First-principles data

Formula  Space group  Case  Functional  Remark  Result
HfZn₅  Cmmm  -  DFT-HSE06  -  cell volume per atom 16.0 Å³/atom
Sr₂Pd₆P₃  P-62m  -  DFT-r2SCAN  -  bulk modulus K 111 GPa
CrRuIrGa  R3m  -  DFT-PBEsol  -  G_Hill 132.3 GPa; Young's modulus (Voigt–Reuss–Hill average) 339.3 GPa; elastic stiffness constant C11 452.9 GPa; elastic stiffness constant C12 176.9 GPa; elastic stiffness constant C13 151.4 GPa; elastic stiffness constant C33 474.1 GPa
Fe₂Ni₆Pt  C2/m  -  DFT-r2SCAN  -  magnetic moment per atom 1.19 μB per atom
Ba₃SrY₂Sb₂O₁₂  R3  holes  r2SCAN+SOC  -  maximum power factor divided by relaxation time at 300 K 27 ×10¹⁰ W/(m K² s); maximum power factor divided by relaxation time at 600 K 35 ×10¹⁰ W/(m K² s); maximum power factor divided by relaxation time at 900 K 39 ×10¹⁰ W/(m K² s)
β-GaS  -  As_{S}  r2SCAN+rVV10 with HSE06 band edges  -  ZPL energy for electron capture by the 0 charge state 1.78 eV; structural relaxation energy after a defect of charge 0 captures an electron 0.34 eV; avg. phonon energy (e⁻ capture at q = 0) 23 meV; lower bound to the Huang-Rhys S factor for electron capture at a centre in charge state 0 14.9; configuration-coordinate crossing-point barrier for electron capture by the 0 charge state 1.53 eV; peak emission energy E_em for electron capture at charge 0 (if radiative) 1.44 eV
Au₅GaP  P4/mmm  -  MACE-MPA-0 (machine-learned potential)  without LO-TO splitting  ω_max(Γ) 156 1/cm
TaWMo₂C₄  P3m1  pressure: 1.5 GPa  DFT-r2SCAN  -  volume change -0.423 %
SrIrPdGa₂  I-4m2  -  DFT-r2SCAN  -  absolute value of the nuclear quadrupole coupling constant of palladium 70.3 MHz; Pd NQR frequency ν_NQR (highest line) 21.1 MHz; principal EFG component V_zz at the Ga site -4.43 ×10²¹ V/m²; η of the EFG at Ga 0.22; absolute value of the nuclear quadrupole coupling constant of gallium 18.3 MHz; Ga NQR frequency ν_NQR (highest line) 9.23 MHz
NaScSi₂O₆  C2/c  T/K = 300  DFT-r2SCAN  -  third-order force as a percentage of the second-order force for classical thermal displacements 14; percent of heat-carrying phonon scattering due to four-phonon processes 12; off-diagonal contribution to lattice thermal conductivity in percent 12
Na₃Sc₃TiTe₈  R-3m  -  r2SCAN+rVV10  -  formation energy -1.26 eV/atom
CaAg₂NiF₆  Pmmn  -  r2SCAN+U  -  band gap pressure coefficient -29.3 meV/GPa; theoretical V(dE_g/dV) 1.85 eV; theoretical change in the smallest direct energy gap per unit volumetric strain 1.89 eV; slope of ln(magnetic moment) vs. ln(volume) -0.02; K 63.0 GPa
KSn₄(PO₄)₃  R3c  -  DFT-r2SCAN  -  mean vibrational wavenumber of the K sublattice 140 1/cm; mean vibrational wavenumber of the Sn sublattice 126 1/cm; mean vibrational wavenumber of the P sublattice 635 1/cm; mean vibrational wavenumber of the O sublattice 489 1/cm
Ga2SbAs  I-42d  As vacancy, in the growth that favours it most  r2SCAN+rVV10 with HSE06 band edges  -  formation energy (charge +1, Fermi level at VBM) 2.06 eV; formation energy (charge 0, Fermi level at VBM) 2.54 eV; formation energy (charge -1, Fermi level at VBM) 2.58 eV; formation energy (charge -2, Fermi level at VBM) 3.67 eV; formation energy (charge -3, Fermi level at VBM) 4.75 eV
AuSbAs2  C2/m  -  DFT-r2SCAN  -  avg. Bader charge (Au) -0.42 e; avg. Bader charge (Sb) 0.49 e; avg. Bader charge (As) -0.04 e
RbNa₂H₃  Immm  uniaxially strained by +0.75% along [001]  PET-MAD-S 1.6 (machine-learned potential)  -  wavenumber of the lowest-lying optical phonon at the Brillouin zone centre (negative if imaginary) 80.31 1/cm
Pd₈Zn₂Se  P4/mmm  -  DFT-r2SCAN  -  G 43.4 GPa; Young modulus 119 GPa; Poisson's coefficient ν 0.37; density ρ 10.5 g/cm^3; K 158 GPa; universal anisotropy index A^U 1.4
MgW₂Rh₉  P4/mmm  -  DFT-r2SCAN  -  D(E_F) with spin-orbit interaction 0.63 per eV per atom; E_coh (SOC) 5.63 eV/atom
Zr₅Zn₂  C2/c  -  DFT-r2SCAN  -  real part of the dielectric constant at a wavelength of 633 nm -0.82; imaginary part of the dielectric constant at a wavelength of 633 nm 27
TiAl2  P6/mmm  -  DFT-r2SCAN  -  wavenumber of the lowest-lying optical phonon at the Brillouin zone centre (negative if imaginary) 107.7 1/cm
Ba₄AgBi₃O₁₂  Im-3m  -  DFT-r2SCAN  -  avg. Bader charge (Ag) 1.01 e; avg. Bader charge (Ba) 1.62 e; avg. Bader charge (Bi) 2.47 e; avg. Bader charge (O) -1.24 e
potarite (PdHg)  P4/mmm  -  DFT-r2SCAN  -  magnetic moment per atom 0.00 μB per atom
hexagonal ZrB₂(0001)/hexagonal AlN(0001)B stack, fit 2  -  -  r2SCAN+rVV10  this method failed a lab check: work of separation  interfacial work of separation 4.85 J/m^2
Tm₄O₄(BO₃)Cl  P2₁/c  Cl_{O}, crystallographic site 4e, x/a = 0.18, y/b = 0.12, z/c = 0.28  r2SCAN with HSE06 band edges  -  no-phonon line energy for hole trapping by the defect in charge state 0 5.58 eV; relaxation energy for hole capture in charge state 0 1.26 eV; average phonon energy for hole capture in charge state 0 54 meV; HR factor S, lower limit (h⁺ capture, charge state 0) 23.6; classical hole capture barrier (q = 0) 3.70 eV; peak emission energy E_em for hole capture at charge 0 (if radiative) 4.32 eV